Simulation summary

monoclinic barium diselenide [No. 15] (temperature: 600, bands: hse06, doping: 19) was studied in Boltzmann transport with scattering in proportion to the density of states (r2SCAN's bands fitted to HSE06's, with spin-orbit coupling), where its Seebeck coefficient at 600 K and an electron concentration of 10¹⁹ cm⁻³ (scattering rate proportional to the DOS) equals -471 μV K⁻¹ and its thermopower at 600 K for 10¹⁹ cm⁻³ hole doping with a scattering rate proportional to the density of states equals 500 μV K⁻¹.